{"compound": "orthorhombic HfOsSi", "space_group": "Pnma, No. 62", "method": "DFT (r2SCAN)", "volume of the conventional unit cell [Å³]": 190.1, "number of formula units Z": 4}
{"compound": "Ti", "space_group": "Fd-3m", "method": "DFT-PBEsol", "cell volume V (24 atoms) [Å³]": 416.5}
{"compound": "Mg13TlPb5", "space_group": "Pmmm", "method": "DFT (r2SCAN)", "unit cell volume [Å³]": 489.6, "number of atoms in the cell": 19, "volume per atom [Å³]": 25.77}
{"compound": "hexagonal Ni3In2Sb", "space_group": "P6/mmm, No. 191", "method": "DFT (r2SCAN)", "volume of the conventional unit cell [Å³]": 102.2, "number of atoms in the cell": 6}
{"compound": "tetragonal RuRh2", "space_group": "I4/mmm, No. 139", "method": "PET-MAD-S 1.6 (machine-learned potential)", "unit-cell volume [Å³]": 81.55, "number of formula units Z": 2}
{"compound": "cubic Cs2TlAlCl6", "space_group": "Fm-3m, No. 225", "method": "vdW-DF2", "cell volume V [Å³]": 1289, "number of atoms in the cell": 40}
{"compound": "rhombohedral Al4Si4C7", "space_group": "R-3m, No. 166", "method": "r2SCAN+rVV10", "cell volume V (hexagonal axes) [Å³]": 486.9, "number of formula units Z": 3}
{"compound": "C10H6N2O2", "space_group": "P-1", "method": "rVV10", "remark": "doubtful: the cell isn't fully relaxed", "unit cell volume (40 atoms) [Å³]": 419.1, "volume per atom [Å³]": 10.48}
{"compound": "AuCu I", "method": "PET-OMAD-S (machine-learned potential)", "cell volume V [Å³]": 28.37, "number of atoms in the cell": 2}
{"compound": "hexagonal NbCrSi", "space_group": "P-62m, No. 189", "method": "PET-OMat-S (machine-learned potential)", "conventional cell volume [Å³]": 127.7, "number of formula units Z": 3, "volume per atom [Å³]": 14.19}
{"compound": "tetragonal SrMg2Au4", "space_group": "I4/mmm, No. 139", "method": "DFT (r2SCAN)", "unit cell volume [Å³]": 287.0, "number of formula units Z": 2, "volume per atom [Å³]": 20.50}
{"compound": "rhombohedral La2Cu11Zn6", "space_group": "R-3m, No. 166", "method": "DFT (r2SCAN)", "unit cell volume (hexagonal axes) [Å³]": 845.3, "number of formula units Z": 3}
{"compound": "triclinic Tc4Fe3Ga2", "space_group": "P-1, No. 2", "method": "DFT (r2SCAN)", "unit-cell volume (Z = 2) [Å³]": 240.3}
{"compound": "orthorhombic InGa4Sb5", "space_group": "Imm2, No. 44", "method": "DFT (r2SCAN)", "volume of the unit cell [Å³]": 601.0, "number of formula units Z": 2}
{"compound": "BaSrPb", "space_group": "P4/nmm", "method": "rVV10", "cell volume (6 atoms) [Å³]": 264.4, "volume per atom [Å³]": 44.06}
{"compound": "zincblende indium phosphide", "method": "hybrid DFT (HSE06)", "unit-cell volume [Å³]": 205.8, "number of atoms in the cell": 8}